Compound & Space group & Theory & Result \\
\hline
Mg2CdS3 & Cmc21 & r2SCAN+rVV10 & volume of the conventional unit cell 557.3 Å³; number of formula units Z 4 \\
Y₃Zn₂Ga & P4/mmm & r2SCAN+SOC & unit cell volume (Z = 1) 136.0 Å³ \\
Zn₅Si & R32 & PET-OMat-S (machine-learned potential) & conventional cell volume (hexagonal axes, Z = 3) 287.7 Å³ \\
SnSiGe₂ & R3m & GFN1-xTB (tight binding) & unit cell volume (hexagonal axes, 24 atoms) 612.5 Å³; volume per atom 25.52 Å³ \\
Zn₂SSe & I4̄2d & DFT (PBEsol) & unit cell volume (16 atoms) 331.0 Å³; volume per atom 20.69 Å³ \\
Be₈HfNb₃ & Fmmm & PBEsol+SOC & cell volume V 563.1 Å³; number of formula units Z 4 \\
K₆MnSe₄ & P6₃mc & r2SCAN+rVV10 & volume of the conventional unit cell (22 atoms) 707.1 Å³ \\
TiZnPt10P2 & I4/mmm & DFT (r2SCAN) & volume of the unit cell 422.7 Å³; number of formula units Z 2; volume per atom 15.09 Å³ \\
cubic CsPbF₃ & Pm3̄m & DFT (PBE) & cell volume (Z = 1) 117.3 Å³ \\
YSc₂AlN₄ & R3̄m & r2SCAN+SOC & conventional cell volume (hexagonal axes, Z = 3) 273.4 Å³; volume per atom 11.39 Å³ \\
CoPbH₃ & Cmcm & rVV10 & conventional cell volume 234.5 Å³; number of formula units Z 4 \\
VW₅Al₂ & P4̄m2 & DFT (r2SCAN) & unit-cell volume 120.5 Å³; number of atoms in the cell 8; volume per atom 15.06 Å³ \\
Th2IrSi3 & Imm2 & DFT (r2SCAN) & unit cell volume (12 atoms) 247.9 Å³; volume per atom 20.66 Å³ \\
Ba₂H₃Br & P3̄m1 & LAK & unit cell volume (Z = 1) 134.8 Å³; volume per atom 22.46 Å³ \\
HgBe3S3Te & R3m & DFT (PBEsol) & cell volume V (hexagonal axes) 443.3 Å³; number of atoms in the cell 24; volume per atom 18.47 Å³ \\
Hg₂SSe & P4̄m2 & DFT-LDA & volume of the unit cell 105.3 Å³; number of formula units Z 1 \\